We ran DFT (r2SCAN) on LaPt3As [I4mm] and found that its mean ε2 over 800–2500 nm (interband only, no Drude term) is 34.